Simulation summary

We ran DFT-HSE06 on the (110) face of As4CdIn2Si (space group I-42m) (top layer As, then 2 In, from the bulk band edges) and found that its surface electron affinity χ is 4.29 eV.
When the (100) face of AgCaSb (space group Pnma) (top layer Ca, then Ag, from the bulk band edges) is calculated with DFT-HSE06 (remark: The ionisation energy lies outside the usual range, so it may be wrong), the surface electron affinity χ is 1.49 eV.
We ran DFT-HSE06 on the (110) face of Cu3PSSe3 (space group Cm) (top layer half a plane of Cu, then Se, Cu and S, from the bulk band edges) and found that its surface electron affinity χ is 3.94 eV.
When the (001) face of C6H15NO8 (space group P21) (top layer H (out of CH), then H, N, half a plane of H, half a plane of H, H, C, C (out of CH) and H2O, from the bulk band edges) is calculated with r2SCAN+rVV10, the surface electron affinity χ is -0.29 eV.
When the (10-11) face of B6HfO18Sr7 (space group R-3) (top layer Sr, then O, from the bulk band edges) is calculated with DFT-r2SCAN, the surface electron affinity χ is -0.10 eV.
We ran DFT-HSE06 on the (10-1) face of Ca2HfN4Sn (space group P2/m) (top layer CaHfN2, then N, from the bulk band edges) and found that its surface electron affinity χ is 1.81 eV.
When an ultrathin sheet of Ge2SeTe is calculated with rMS-RPBEl, the electron affinity χ is 3.55 eV.
We ran DFT-r2SCAN on the (010) face of P3PrSi (space group Pna21) (top layer P, then Si2P, from the bulk band edges) (remark: 4f levels left out) and found that its surface electron affinity χ is 5.07 eV.